DFT results

According to r2SCAN+rVV10, HfIr₃(110) (Pm3̄m)/CdO(100) (Fm3̄m) (remark: this method failed a lab check: work of separation) has a W_sep of 2.14 J/m².